tetragonal Rb2TeBr6 (I4/m), holes by HSE06 with spin–orbit coupling -> maximum PF/τ at 300 K 18 ×10¹⁰ W/(m K² s), maximum PF/τ at 600 K 26 ×10¹⁰ W/(m K² s), maximum PF/τ at 900 K 28 ×10¹⁰ W/(m K² s)
La2SnO5 (Pbam), electrons by HSE06 with spin–orbit coupling -> maximum power factor per unit relaxation time (PF/τ) for Seebeck magnitudes ≥ 100 μV/K at 300 K 2.7 ×10¹⁰ W/(m K² s), maximum power factor per unit relaxation time (PF/τ) for Seebeck magnitudes ≥ 100 μV/K at 600 K 10 ×10¹⁰ W/(m K² s), maximum power factor per unit relaxation time (PF/τ) for Seebeck magnitudes ≥ 100 μV/K at 900 K 24 ×10¹⁰ W/(m K² s)